Crystal	experiment	Functional	Remark	Result
Y0.5La0.5ScO3/NaTaO3 on Y0.5La0.5ScO3(001)	-	a dielectric-dependent hybrid + spin-orbit coupling	this method failed a lab check: barrier for electrons	CBM of NaTaO3 relative to Y0.5La0.5ScO3 -2.386 eV
β-Al0.5In0.25Ga1.25O3/β-Ga0.5Al1.5O3 on β-Al0.75Ga1.25O3(−201)	-	a dielectric-dependent hybrid + spin-orbit coupling	-	CBM of β-Ga0.5Al1.5O3 relative to β-Al0.5In0.25Ga1.25O3 1.00 eV; calculated energy gap of β-Al0.5In0.25Ga1.25O3 5.25 eV; calculated energy gap of β-Ga0.5Al1.5O3 6.86 eV
Ga0.1875Al0.8125P/GaP on Ga0.1875Al0.8125P(001)	-	HSE06 + spin-orbit coupling	-	CBM of GaP relative to Ga0.1875Al0.8125P 0.423 eV; VBM of Ga0.1875Al0.8125P relative to GaP -0.505 eV; calculated energy gap of Ga0.1875Al0.8125P 2.245 eV; calculated energy gap of GaP 2.163 eV
Ga0.5625Al0.4375N/AlN on AlN(10−10)	-	HSE06 + spin-orbit coupling	-	CBM of AlN relative to Ga0.5625Al0.4375N 0.779 eV; calculated energy gap of Ga0.5625Al0.4375N 4.33 eV; calculated energy gap of AlN 5.64 eV
β-Al0.5In0.25Ga1.25O3/β-Ga1.75In0.25O3 on β-Ga2O3(001)	-	a dielectric-dependent hybrid + spin-orbit coupling	-	CBM of β-Ga1.75In0.25O3 relative to β-Al0.5In0.25Ga1.25O3 -0.324 eV; calculated energy gap of β-Al0.5In0.25Ga1.25O3 5.159 eV; calculated energy gap of β-Ga1.75In0.25O3 4.863 eV
NaNb0.5Ta0.5O3/K0.5Na0.5Ta0.75Nb0.25O3 on SrTiO3(001)	-	a dielectric-dependent hybrid + spin-orbit coupling	this method failed a lab check: barrier for electrons	CBM of K0.5Na0.5Ta0.75Nb0.25O3 relative to NaNb0.5Ta0.5O3 -0.081 eV
AlSb0.8125As0.1875/InSb0.3125As0.6875 on GaSb(001)	-	HSE06 + spin-orbit coupling	-	CBM of InSb0.3125As0.6875 relative to AlSb0.8125As0.1875 -1.194 eV; calculated energy gap of AlSb0.8125As0.1875 1.441 eV
Al0.375In0.625As/In0.75Al0.25As0.625P0.375 on InP(001)	-	HSE06 + spin-orbit coupling	-	CBM of In0.75Al0.25As0.625P0.375 relative to Al0.375In0.625As -0.007 eV; VBM of Al0.375In0.625As relative to In0.75Al0.25As0.625P0.375 0.092 eV; calculated energy gap of Al0.375In0.625As 1.149 eV; calculated energy gap of In0.75Al0.25As0.625P0.375 1.234 eV
Al0.9375Ga0.0625N/AlN on AlN(0001)	-	HSE06 + spin-orbit coupling	-	CBM of AlN relative to Al0.9375Ga0.0625N 0.151 eV; calculated energy gap of Al0.9375Ga0.0625N 5.47 eV; calculated energy gap of AlN 5.64 eV
KNbO3/SrTi0.25Zr0.75O3 on PrScO3(001)	-	a dielectric-dependent hybrid + spin-orbit coupling	this method failed a lab check: barrier for electrons	CBM of SrTi0.25Zr0.75O3 relative to KNbO3 1.584 eV
In0.375Ga0.625As0.4375Sb0.5625/In0.125Al0.75Ga0.125As0.125Sb0.875 on InAs(001)	-	HSE06 + spin-orbit coupling	-	CBM of In0.125Al0.75Ga0.125As0.125Sb0.875 relative to In0.375Ga0.625As0.4375Sb0.5625 0.909 eV; VBM of In0.375Ga0.625As0.4375Sb0.5625 relative to In0.125Al0.75Ga0.125As0.125Sb0.875 0.127 eV; calculated energy gap of In0.375Ga0.625As0.4375Sb0.5625 0.323 eV; calculated energy gap of In0.125Al0.75Ga0.125As0.125Sb0.875 1.36 eV
Ba0.5Pb0.5Hf0.75Sn0.25O3/PbHfO3 on Ba0.5Pb0.5Hf0.75Sn0.25O3(001)	-	a dielectric-dependent hybrid + spin-orbit coupling	this method failed a lab check: barrier for electrons	CBM of PbHfO3 relative to Ba0.5Pb0.5Hf0.75Sn0.25O3 -0.712 eV
Ga0.875In0.125P/AlP0.1875As0.8125 on AlP0.875Sb0.125(110)	-	HSE06 + spin-orbit coupling	-	CBM of AlP0.1875As0.8125 relative to Ga0.875In0.125P -0.451 eV; VBM of Ga0.875In0.125P relative to AlP0.1875As0.8125 0.116 eV; calculated energy gap of Ga0.875In0.125P 2.166 eV; calculated energy gap of AlP0.1875As0.8125 1.830 eV
Al0.4375Ga0.5625N/Al0.625Ga0.375N on AlN(10−10)	-	HSE06 + spin-orbit coupling	-	CBM of Al0.625Ga0.375N relative to Al0.4375Ga0.5625N 0.233 eV; calculated energy gap of Al0.4375Ga0.5625N 4.329 eV; calculated energy gap of Al0.625Ga0.375N 4.707 eV
Pb0.5Sr0.5TiO3/Na0.5K0.5TaO3 on SrTiO3(001)	-	a dielectric-dependent hybrid + spin-orbit coupling	this method failed a lab check: barrier for electrons	CBM of Na0.5K0.5TaO3 relative to Pb0.5Sr0.5TiO3 0.123 eV
Ga0.8125Al0.1875Sb/InSb0.0625As0.9375 on GaSb(001)	-	HSE06 + spin-orbit coupling	-	CBM of InSb0.0625As0.9375 relative to Ga0.8125Al0.1875Sb -1.02 eV; VBM of Ga0.8125Al0.1875Sb relative to InSb0.0625As0.9375 0.426 eV; calculated energy gap of Ga0.8125Al0.1875Sb 0.800 eV; calculated energy gap of InSb0.0625As0.9375 0.208 eV
Ba0.5Sr0.5HfO3/PbHfO3 on PbHfO3(001)	-	a dielectric-dependent hybrid + spin-orbit coupling	this method failed a lab check: barrier for electrons	CBM of PbHfO3 relative to Ba0.5Sr0.5HfO3 -1.373 eV
CdSe0.8125S0.1875/ZnTe on ZnTe(001)	-	HSE06 + spin-orbit coupling	-	CBM of ZnTe relative to CdSe0.8125S0.1875 1.359 eV; VBM of CdSe0.8125S0.1875 relative to ZnTe -0.844 eV; calculated energy gap of CdSe0.8125S0.1875 1.474 eV; calculated energy gap of ZnTe 1.989 eV
Al0.6875In0.3125As/InP0.5625As0.4375 on InP0.5625As0.4375(001)	-	HSE06 + spin-orbit coupling	-	CBM of InP0.5625As0.4375 relative to Al0.6875In0.3125As -0.660 eV; VBM of Al0.6875In0.3125As relative to InP0.5625As0.4375 0.0208 eV; calculated energy gap of Al0.6875In0.3125As 1.52 eV; calculated energy gap of InP0.5625As0.4375 0.876 eV
β-Al0.25Ga1.75O3/β-Al0.75In0.25GaO3 on β-Al0.25Ga1.75O3(001)	-	a dielectric-dependent hybrid + spin-orbit coupling	-	CBM of β-Al0.75In0.25GaO3 relative to β-Al0.25Ga1.75O3 0.201 eV; calculated energy gap of β-Al0.25Ga1.75O3 5.297 eV; calculated energy gap of β-Al0.75In0.25GaO3 5.546 eV
In0.0625Ga0.9375Sb/In0.3125Al0.6875As0.4375Sb0.5625 on GaSb(001)	-	HSE06 + spin-orbit coupling	-	CBM of In0.3125Al0.6875As0.4375Sb0.5625 relative to In0.0625Ga0.9375Sb 0.276 eV; VBM of In0.0625Ga0.9375Sb relative to In0.3125Al0.6875As0.4375Sb0.5625 0.502 eV; calculated energy gap of In0.0625Ga0.9375Sb 0.499 eV; calculated energy gap of In0.3125Al0.6875As0.4375Sb0.5625 1.277 eV
In0.5625Al0.125Ga0.3125As/Al0.375In0.625P on InP(001)	-	HSE06 + spin-orbit coupling	-	CBM of Al0.375In0.625P relative to In0.5625Al0.125Ga0.3125As 0.731 eV; VBM of In0.5625Al0.125Ga0.3125As relative to Al0.375In0.625P 0.435 eV; calculated energy gap of In0.5625Al0.125Ga0.3125As 0.771 eV; calculated energy gap of Al0.375In0.625P 1.94 eV
Hg0.125Zn0.875S0.25Te0.75/Cd0.875Mg0.125S0.4375Te0.5625 on GaSb(001)	-	HSE06 + spin-orbit coupling	-	CBM of Cd0.875Mg0.125S0.4375Te0.5625 relative to Hg0.125Zn0.875S0.25Te0.75 -0.327 eV; VBM of Hg0.125Zn0.875S0.25Te0.75 relative to Cd0.875Mg0.125S0.4375Te0.5625 0.305 eV; calculated energy gap of Hg0.125Zn0.875S0.25Te0.75 1.416 eV; calculated energy gap of Cd0.875Mg0.125S0.4375Te0.5625 1.394 eV
Zn0.9375Hg0.0625Se/Mg0.8125Hg0.1875S on ZnSe(001)	-	HSE06 + spin-orbit coupling	-	CBM of Mg0.8125Hg0.1875S relative to Zn0.9375Hg0.0625Se -0.030 eV; VBM of Zn0.9375Hg0.0625Se relative to Mg0.8125Hg0.1875S 1.151 eV; calculated energy gap of Zn0.9375Hg0.0625Se 2.073 eV; calculated energy gap of Mg0.8125Hg0.1875S 3.194 eV
β-Ga2O3/β-Al0.75In0.25GaO3 on β-Al0.75In0.25GaO3(010)	-	a dielectric-dependent hybrid + spin-orbit coupling	-	CBM of β-Al0.75In0.25GaO3 relative to β-Ga2O3 0.518 eV; calculated energy gap of β-Ga2O3 5.050 eV; calculated energy gap of β-Al0.75In0.25GaO3 5.548 eV
GaN/Ga0.75Al0.25N on GaN(0001)	the interface of GaN with Al0.25Ga0.75N: conduction band offset 0.36 eV (in size)	HSE06 + spin-orbit coupling	-	CBM of Ga0.75Al0.25N relative to GaN 0.278 eV; calculated energy gap of GaN 3.223 eV; calculated energy gap of Ga0.75Al0.25N 3.683 eV
In0.875Ga0.125As0.3125P0.6875/In0.875Ga0.125P on InP(110)	-	HSE06 + spin-orbit coupling	-	CBM of In0.875Ga0.125P relative to In0.875Ga0.125As0.3125P0.6875 0.095 eV; VBM of In0.875Ga0.125As0.3125P0.6875 relative to In0.875Ga0.125P 0.150 eV; calculated energy gap of In0.875Ga0.125As0.3125P0.6875 1.068 eV; calculated energy gap of In0.875Ga0.125P 1.314 eV
MgS/MgSe0.1875S0.8125 on ZnS0.5625Se0.4375(001)	-	HSE06 + spin-orbit coupling	-	CBM of MgSe0.1875S0.8125 relative to MgS -0.065 eV; VBM of MgS relative to MgSe0.1875S0.8125 -0.509 eV; calculated energy gap of MgS 4.544 eV; calculated energy gap of MgSe0.1875S0.8125 3.970 eV
Hg0.625Mg0.375Se0.125Te0.875/Mg0.5625Cd0.4375Te on CdTe(001)	-	HSE06 + spin-orbit coupling	-	CBM of Mg0.5625Cd0.4375Te relative to Hg0.625Mg0.375Se0.125Te0.875 1.052 eV; VBM of Hg0.625Mg0.375Se0.125Te0.875 relative to Mg0.5625Cd0.4375Te 0.429 eV; calculated energy gap of Hg0.625Mg0.375Se0.125Te0.875 0.658 eV; calculated energy gap of Mg0.5625Cd0.4375Te 2.139 eV
NaSb0.25Ta0.75O3/Sr0.5Pb0.5Ti0.75Ge0.25O3 on NaSb0.25Ta0.75O3(001)	-	a dielectric-dependent hybrid + spin-orbit coupling	this method failed a lab check: barrier for electrons	CBM of Sr0.5Pb0.5Ti0.75Ge0.25O3 relative to NaSb0.25Ta0.75O3 -0.535 eV
In0.1875Al0.0625Ga0.75As/Al0.125Ga0.875As on GaAs(001)	-	HSE06 + spin-orbit coupling	-	CBM of Al0.125Ga0.875As relative to In0.1875Al0.0625Ga0.75As 0.202 eV; VBM of In0.1875Al0.0625Ga0.75As relative to Al0.125Ga0.875As 0.115 eV; calculated energy gap of In0.1875Al0.0625Ga0.75As 1.12 eV; calculated energy gap of Al0.125Ga0.875As 1.44 eV
Cd0.625Mg0.375Te/Cd0.125Mg0.875Te on CdTe(001)	-	HSE06 + spin-orbit coupling	-	CBM of Cd0.125Mg0.875Te relative to Cd0.625Mg0.375Te 0.477 eV; VBM of Cd0.625Mg0.375Te relative to Cd0.125Mg0.875Te 0.332 eV; calculated energy gap of Cd0.625Mg0.375Te 1.831 eV; calculated energy gap of Cd0.125Mg0.875Te 2.640 eV